Computed values

triclinic C26H38Cl2N2O4Ru2 (space group P-1)
functional: r²SCAN+rVV10
V/N: 9.1 Å3/atom